Computed values

At the SevenNet-0 (machine-learned potential) level, LaSnRuTiO6 (F-43m) shows a unit-cell volume of 497.4 Å³ and a number of atoms in the cell of 40. According to optB88-vdW, LaGaSe₂ (#4) has a unit-cell volume (Z = 2) of 207.7 Å³ and a volume per atom of 25.97 Å³. According to DFT (PBEsol), Sr₄Au₂AsP (#10) has a unit-cell volume of 243.8 Å³ and a number of formula units Z of 1. According to B3LYP, Pd₂Al (#62) has a unit-cell volume of 180.7 Å³ and a number of formula units Z of 4. At the r²SCAN+rVV10 level, Rb₂GeI₂Cl₄ (#139) shows a unit-cell volume (18 atoms) of 562.7 Å³. At the DFT (LDA) level, cubic perovskite LiNbO₃ shows a unit-cell volume (5 atoms) of 58.47 Å³. At the MACE-MPA-0 (machine-learned potential) level, VFeCoGa (#129) shows a unit-cell volume of 94.57 Å³ and a number of atoms in the cell of 8. At the DFT (r2SCAN) level, NbPd₂ (#71) shows a unit-cell volume of 93.62 Å³ and a number of formula units Z of 2. According to DFT (r2SCAN), TiTc₂Si (#225) has a unit-cell volume (Z = 4) of 219.5 Å³. At the optPBE-vdW level, BaZn2SiSn (I4mm) shows a unit-cell volume of 240.1 Å³ and a number of atoms in the cell of 10. At the PBEsol+U level, La₂ZnTiO₆ (#148) shows a unit-cell volume (hexagonal axes) of 354.8 Å³ and a number of formula units Z of 3. According to r²SCAN+rVV10, PaIr3 (Pm-3m) has a unit-cell volume (Z = 1) of 66.40 Å³.